Calculated properties

DFT-r2SCAN run on URhSb [F-43m] finished: volume of the conventional unit cell = 282.4 Å³, number of formula units Z = 4, volume per atom = 23.53 Å³
HSE06+D3 run on WSe2 [P63/mmc] finished: volume of the conventional unit cell (6 atoms) = 113.6 Å³